rhombohedral Sc2Co3Ni [R-3m, rhombohedral] / r2SCAN + SOC / orbital moments (spins along c, Sc) -0.004 μB / orbital moments (spins along c, Co) 0.061 μB / orbital moments (spins along a, Co) 0.058 μB
tetragonal ScIr4B4 [P42/nmc, tetragonal] / r²SCAN / states at the Fermi level 0.42 per eV per atom
R-3m GeSb2Te4(0001) on R-3m RbSmS2(10-11), fit 2 / r2SCAN+rVV10 / work of separation 0.212 J/m² / shortest distance across 3.41 Å / interface dipole 0.971 eV
monoclinic C4H10CuN12 [P21/c, monoclinic] / r2SCAN+rVV10 / other spins edge below the valence band top 0.32 eV / other spins edge above the conduction band bottom 2.24 eV